| Compound | Space group | Method | Unit cell volume [Å³] | Number of atoms in the cell |
|---|---|---|---|---|
| Al2InGaSe2S2 | P1 | r2SCAN+D3(BJ) | 592.3 | 24 |